crystal; space group; case; method; result
Hf2ZrVN4 (hafnium zirconium vanadium nitride); R3m, rhombohedral; (11-20) surface plane, 4.7 Å thick film; PBEsol+DMFT; electronic specific-heat coefficient γ 6.392 mJ/(mol K²)
SrCuIn6 intermetallic; P4/mmm, tetragonal; -; r²SCAN; "E above hull 21 meV per atom; cohesive energy per atom 2.77 eV atom⁻¹; electronic density of states at the Fermi level N(EF) 0.24 per eV per atom; γ_band 4.48 mJ/(mol K²); density 6.76 g/cc"
MnBr4 (manganese bromide); C2/c, monoclinic; -; r²SCAN+U+rVV10; "E above hull 167 meV per atom; electronic density of states at the Fermi level N(EF) 0.42 per eV per atom; γ_band 4.90 mJ/(mol K²); density 4.54 g/cc"
V6O (vanadium oxide); P-31m, trigonal; -; PBEsol+DMFT; electronic specific-heat coefficient γ 35.119 mJ/(mol K²)
Ca2HfO4 (calcium hafnium oxide); Pbca, orthorhombic; -; r²SCAN, quasi-harmonic to first order, at constant pressure, with the electrons' part, if any; r2SCAN isobaric heat capacity at 300 K 142.8 J/(mol K)
Ca6AgGa2 intermetallic; P42/mnm, tetragonal; -; r²SCAN; "E above hull 45 meV per atom; cohesive energy per atom 2.65 eV atom⁻¹; electronic density of states at the Fermi level N(EF) 0.33 per eV per atom; γ_band 6.93 mJ/(mol K²); density 3.06 g/cc"
ScReNi4 intermetallic; F-43m, cubic; -; PBEsol+DMFT; electronic specific-heat coefficient γ 41.622 mJ/(mol K²)
RbKSi2 (rubidium potassium silicide); P23, cubic; -; r²SCAN, harmonic, at constant volume; harmonic heat capacity at 298 K by r2SCAN 92.8 J/(mol K)
InAl2As3 (indium aluminum arsenide); Pmn21, orthorhombic; -; GGA-PBEsol; "lowest Γ-point phonon frequency excluding acoustic modes (imaginary reported as negative) 44.71 cm⁻¹; average linear thermal expansion coefficient at 300 K 3.856 10⁻⁶/K; macroscopic Grüneisen parameter at 300 K 0.498; Cp (300 K) 136.32 J/(mol K); entropy at 298.15 K 191.28 J/(mol K)"
ErPd2Ge (erbium palladium germanide); Pnma, orthorhombic; -; r²SCAN; "E above hull 0.0 meV per atom; electronic density of states at the Fermi level N(EF) 0.30 per eV per atom; γ_band 2.84 mJ/(mol K²); density 10.53 g/cc"
Sm2AlGe3; Pnma; -; r²SCAN; "E above hull 5 meV per atom; electronic density of states at the Fermi level N(EF) 0.40 per eV per atom; γ_band 5.70 mJ/(mol K²); density 6.85 g/cc"
V2Sn3Se10 (vanadium tin selenide); P-3m1, trigonal; -; PBEsol+DMFT; electronic specific-heat coefficient γ 95.03 mJ/(mol K²)
ScW intermetallic; P4/nmm, tetragonal; -; r²SCAN; "E above hull 141 meV per atom; cohesive energy per atom 5.86 eV atom⁻¹; electronic density of states at the Fermi level N(EF) 0.72 per eV per atom; γ_band 3.38 mJ/(mol K²); density 9.60 g/cc; formation energy E_f calculated with spin–orbit coupling (SOC) 0.155 eV atom⁻¹"
Li5IrZn2 intermetallic; Pbam, orthorhombic; -; PBEsol+DMFT at 600 K with a fixed double counting; "magnetic-ion character at the poorer band edge in DMFT, set to 0 if gapless or if a wide band determines the gap 0.00 %; electronic heat capacity coefficient by DMFT 6.16 mJ/(mol K²)"
AgMg2AlS4 (silver magnesium aluminum sulfide); I-42m, tetragonal; -; r²SCAN; "molar heat capacity at constant volume at 50 K 44.8 J/(mol K); molar heat capacity at constant volume at 100 K 92.8 J/(mol K); molar heat capacity at constant volume at 200 K 152.0 J/(mol K); molar heat capacity at constant volume at 298 K 174.4 J/(mol K); molar heat capacity at constant volume at 600 K 192.8 J/(mol K); molar heat capacity at constant volume at 1000 K 196.8 J/(mol K)"
Hg3Cd8MnTe12 (mercury cadmium manganese telluride); P1, triclinic; element: Mn; a learned potential, harmonic, on a structure that the potential relaxed and DFT didn't; "MLIP ratio of the top to the bottom of the first phonon gap (1 if gapless) 1.15; zero-point vibrational energy (ZPVE) from a machine-learning interatomic potential 19.0 meV per atom; MLIP vibrational entropy S_vib at 298 K 1150 J/(mol K); manganese phonon band centre from a machine-learned interatomic potential 154 cm⁻¹; rms displacement of Mn along one axis at 298 K from a machine-learned potential 0.145 Å"